Calculated properties

Y₄PtAl (No. 216) by r2SCAN -> energy above hull (E_hull) 0.0 meV per atom, E_coh 4.97 eV per atom, N(EF) 0.92 per eV per atom, unrenormalised electronic heat capacity coefficient 12.96 mJ/(mol K²), crystallographic density Dx 6.08 g cm⁻³, SOC-corrected formation energy -0.675 eV per atom
Ba₄SrFe₅O₁₅ (No. 123) by r2SCAN+U -> energy above hull (E_hull) 39 meV per atom, N(EF) 0.16 per eV per atom, unrenormalised electronic heat capacity coefficient 9.2 mJ/(mol K²), crystallographic density Dx 6.28 g cm⁻³
SrPdCu₂Ga₄ (No. 166) by r2SCAN -> energy above hull (E_hull) 100 meV per atom, E_coh 3.49 eV per atom, N(EF) 0.32 per eV per atom, unrenormalised electronic heat capacity coefficient 6.00 mJ/(mol K²), crystallographic density Dx 6.92 g cm⁻³
TiRhGa2 (Cmcm) by r2SCAN -> energy above hull (E_hull) 111 meV per atom, E_coh 4.55 eV per atom, N(EF) 0.48 per eV per atom, unrenormalised electronic heat capacity coefficient 4.56 mJ/(mol K²), crystallographic density Dx 7.87 g cm⁻³
Ti3Ta2NbC6 (C2/m) by r2SCAN -> energy above hull (E_hull) 8 meV per atom, E_coh 7.72 eV per atom, N(EF) 0.29 per eV per atom, unrenormalised electronic heat capacity coefficient 8.2 mJ/(mol K²), crystallographic density Dx 8.70 g cm⁻³, SOC-corrected formation energy -0.876 eV per atom
Y₅PtIn₄ (No. 123) by r2SCAN -> energy above hull (E_hull) 48 meV per atom, E_coh 4.33 eV per atom, N(EF) 0.54 per eV per atom, unrenormalised electronic heat capacity coefficient 12.7 mJ/(mol K²), crystallographic density Dx 7.17 g cm⁻³, SOC-corrected formation energy -0.744 eV per atom
Sc₂MgIr₄Al (No. 123) by r2SCAN -> energy above hull (E_hull) 23 meV per atom, E_coh 6.17 eV per atom, N(EF) 0.33 per eV per atom, unrenormalised electronic heat capacity coefficient 6.16 mJ/(mol K²), crystallographic density Dx 12.36 g cm⁻³, SOC-corrected formation energy -0.910 eV per atom
LuSc₂Pd₄Si₄ (No. 71) by r2SCAN -> energy above hull (E_hull) 0.0 meV per atom, E_coh 5.29 eV per atom, N(EF) 0.46 per eV per atom, unrenormalised electronic heat capacity coefficient 12.0 mJ/(mol K²), crystallographic density Dx 7.40 g cm⁻³
La₂Ru₂Al₂C (No. 12) by r2SCAN -> energy above hull (E_hull) 12 meV per atom, E_coh 5.57 eV per atom, N(EF) 0.51 per eV per atom, unrenormalised electronic heat capacity coefficient 8.33 mJ/(mol K²), crystallographic density Dx 6.39 g cm⁻³
RuZn₃ (No. 139) by r2SCAN -> energy above hull (E_hull) 0.0 meV per atom, E_coh 2.85 eV per atom, N(EF) 0.20 per eV per atom, unrenormalised electronic heat capacity coefficient 1.84 mJ/(mol K²), crystallographic density Dx 9.14 g cm⁻³
FeCoRuAl (No. 216) by r2SCAN -> energy above hull (E_hull) 103 meV per atom, E_coh 5.18 eV per atom, N(EF) 0.58 per eV per atom, unrenormalised electronic heat capacity coefficient 5.44 mJ/(mol K²), crystallographic density Dx 8.13 g cm⁻³
MgZrRhCu (No. 216) by r2SCAN -> energy above hull (E_hull) 74 meV per atom, E_coh 4.63 eV per atom, N(EF) 0.70 per eV per atom, unrenormalised electronic heat capacity coefficient 6.60 mJ/(mol K²), crystallographic density Dx 7.20 g cm⁻³